Calculated properties

Within r²SCAN+rVV10, Ta2Te3 [P21/m] is found to have a DOS at the Fermi level (SOC included) of 0.29 per eV per atom.